Ba1 O2 [C2/c], barium vacancy (VBa), in equilibrium with the host's decomposition products; r2SCAN with HSE06 band edges (remark: further charges may be stable); formation energy at the VBM for charge state -1 3.21 eV; formation energy at the VBM for charge state -2 4.40 eV
Br1 Na1 O2 S1 [P2₁/m], (010) face, 11.0 Å slab; OFR2 (remark: doubtful: it includes the strain energy of another functional's geometry); surface formation energy 0.14 J m-2
YGe3 [Cmcm]; r2SCAN meta-GGA; Ep,mid/Ep,max of the three principal plasma energies 0.96; planar-surface αs 34 %; light transmittance τv of a layer of thickness 10 nm under daylight illumination 26 %; plasmonic quality factor −ε1/ε2 at 250 nm 0.46; reflectance at 250 nm 52 %; polarised reflectance contrast ΔR at 250 nm 9 points
N1 S2 Y3 [P3̄m1]; r2SCAN meta-GGA; unscreened plasma frequency 4.88 eV; root-mean-square Fermi velocity 6.92 ×10⁵ m/s; resistivity–mean free path product (ρλ) 16.0 ×10⁻¹⁶ Ω m²; ħω_p,min 4.63 eV; maximum Drude plasma frequency 5.35 eV; ρλ product along the best axis 13.3 ×10⁻¹⁶ Ω m²